the Boltzmann equation for a metal (on r2SCAN's electron-phonon coupling, with PBEsol's spin-orbit correction) gives V3WRe (space group I4mm, #107) (spin-orbit: if heavy) a phonon-limited resistivity at 300 K of 7.70 μΩ cm, a phonon-limited resistivity at 300 K along the best direction in r2SCAN, with any correction for spin-orbit coupling of 6.33 μΩ cm, a ratio of the highest to the lowest resistivity by direction in r2SCAN, with any correction for spin-orbit coupling of 2.15, a mean free path of electrons at 300 K in r2SCAN, with any correction for spin-orbit coupling of 12.4 nm, a Drude lifetime of the electrons at 300 K in r2SCAN, with any correction for spin-orbit coupling of 18.3 fs and a resistivity at 300 K of a square wire 8 nm wide in r2SCAN, with any correction for spin-orbit coupling of 16.1 μΩ cm.